First-principles data

Al9Ir3Sc2 in No. 15 by r2SCAN -> bulk elastic modulus 145 GPa
titanite-type AlCaSiO4F by r2SCAN -> conduction-band Fröhlich electron–phonon coupling constant 2.52, electron polaron binding energy 186 meV, polaron-renormalized electron effective mass 0.83 m_0, Fröhlich α (holes) 6.83, effective LO phonon energy ħω_LO 71 meV